Calculated properties

When A15 V3Sn (Pm-3n) is calculated with BEEF-vdW, the spin contribution to the V magnetic moment is 0.00 μ_B.